{"compound": "4H-germanium", "space_group": "No. 194", "system": "temperature: 600 K", "method": "DFT-r2SCAN", "median MFP of heat-carrying phonons [nm]": 98, "median phonon group velocity (heat-carrying modes) [km s⁻¹]": 2.8, "median phonon scattering time for heat-carrying modes [ps]": 38}